1. Pt2Mn in Immm: r²SCAN (remark: not the ground state) minimum optical phonon frequency ω_min at the Γ point (imaginary modes negative) 85.16 cm^-1
2. Ga2NP in P-4m2: PBEsol+D4 minimum optical phonon frequency ω_min at the Γ point (imaginary modes negative) 81.14 cm^-1
3. AlIn5P4As2 in P3m1, +2.4% biaxial strain in the (0001) plane, other dimensions held: GGA-PBEsol minimum optical phonon frequency ω_min at the Γ point (imaginary modes negative) 32.24 cm^-1
4. SiS2 in P3_221, at 4.5 GPa: GGA-PBEsol minimum optical phonon frequency ω_min at the Γ point (imaginary modes negative) 78.85 cm^-1, average high-frequency dielectric constant 7.068, polarization-averaged long-wavelength refractive index 2.659, birefringence (n_e − n_o) 0.184